* Zr2RhGa8 [P4/mmm]: DFT-r2SCAN heat of formation -0.5 eV atom⁻¹
* Dy2CdGe2 [P4/mbm]: r2SCAN with spin–orbit coupling (remark: The undoped crystal's own electrons and holes change the coefficient by 10 μV/K or more up to 10²¹ per cm³ at 300 K, up to 10²¹ at 600 K and up to 10²¹ at 900 K, and the second set's often at heavier doping and lower temperature too. Those values hang on the overlap, and on giving electrons and holes the same relaxation time. r2SCAN can close a real gap. In the DFT code and without spin-orbit coupling, HSE06 gives these bands no gap) thermoelectric power of the undoped crystal parallel to the a axis at 300 K 7 μV K⁻¹, thermoelectric power of the undoped crystal parallel to the a axis at 600 K 17 μV K⁻¹, thermoelectric power of the undoped crystal parallel to the a axis at 900 K 27 μV K⁻¹, thermopower S (undoped, c direction, 300 K) -10 μV K⁻¹, thermopower S (undoped, c direction, 600 K) -17 μV K⁻¹, thermopower S (undoped, c direction, 900 K) -22 μV K⁻¹
* Ti3Pt [Pm-3n], pressure: 4.5 GPa: rVV10 DOS near EF (about ±0.2 eV) 1.270 states/eV per atom
* AlGeO3 [P-31m]: PBEsol, with HSE06's band energies acoustic phonon contribution to electron resistivity (to the nearest 5%) 10 %, electron momentum scattering time 40 fs, mobility of electrons along the most favourable axis, calculated with full matrix elements 170 cm² V⁻¹ s⁻¹, magnitude of the thermoelectric power α for electron doping of 10¹⁸ cm⁻³ within that model 340 μV K⁻¹, DOS effective mass m*d of electrons with HSE06 band energies 0.43 mₑ, electron mobility perpendicular to the c axis in a tetragonal, trigonal or hexagonal crystal 170 cm² V⁻¹ s⁻¹